Q: What does r2SCAN with HSE06 band edges give for Zn-site vanadium in La2ZnPdO6 (P21/c) (remark: further charges may be stable)?
A: The ZPL energy for hole capture by the +2 charge state is 1.58 eV, the lattice relaxation energy for hole capture by the +2 charge state is 0.41 eV, the mean phonon energy Eph for capture of a hole by the +2 charge state is 63 meV, the lower-bound estimate of the Huang–Rhys parameter S for hole trapping in charge state +2 is 6.4, the classical barrier ΔEb for non-radiative hole capture in the +2 charge state is 0.85 eV and the emission peak energy for radiative hole capture in charge state +2 is 1.18 eV.

Q: What does PBEsol give for Hf2Au (I4/mmm)?
A: The E_form is -0.45 eV per atom.

Task: estimate the r2SCAN+rVV10 result for Y4SnTe4 (C2/m).
Answer: elastic shear modulus 28.4 GPa, Young modulus 69.4 GPa, lateral contraction ratio ν 0.22, calculated density 5.59 g/cm^3, bulk modulus 41.5 GPa and universal elastic anisotropy index 0.72

Q: What does HSE06 + spin-orbit coupling give for electron carriers in Sn(PO4)F (Pnma)?
A: The thermopower S with 1e+18 carriers/cm³ at 300 K is -400 μV/K, the thermopower S with 1e+19 carriers/cm³ at 300 K is -210 μV/K and the thermopower S with 1e+20 carriers/cm³ at 300 K is -67 μV/K.

Task: estimate the PET-MAD-S 1.6 (machine-learned potential) result for the (11-20) surface of SrMg2F6 (P-31m) (10.5 Å film).
Answer: surface energy σ 0.78 J m⁻²

Task: estimate the r²SCAN result for Ni8Rh6Pt (P-1).
Answer: N_3d(EF) of Ni in states/(eV·Ni atom) 1.00, N_4d(EF) of Rh in states/(eV·Rh atom) 0.94 and N_5d(EF) of Pt in states/(eV·Pt atom) 0.62

Q: What does HSE06 + spin-orbit coupling give for holes in Ba6Te2Se3S (C2/m)?
A: The thermopower S with 1e+18 carriers/cm³ at 300 K is 448 μV/K, the thermopower S with 1e+19 carriers/cm³ at 300 K is 259 μV/K, the thermopower S with 1e+20 carriers/cm³ at 300 K is 115 μV/K and the thermopower S with 1e+21 carriers/cm³ at 300 K is 40 μV/K.

Task: estimate the r²SCAN result for Sc3Ti5N8 (R-3m).
Answer: F_vib(50 K) 73 meV atom⁻¹, F_vib(100 K) 73 meV atom⁻¹, F_vib(200 K) 68 meV atom⁻¹, F_vib(298 K) 56 meV atom⁻¹, F_vib(600 K) -15 meV atom⁻¹ and F_vib(1000 K) -164 meV atom⁻¹